Calculated properties

formula  space group  theory  result  lab value
KCaTa2O6  Fm-3m  PBEsol  lowest optical phonon at the zone centre (negative if imaginary) -112.8 cm⁻¹  -
C15 TaV2  -  vdW-DF3-opt2  bulk modulus 206 GPa  bulk modulus = 194 GPa (C15, 298 K)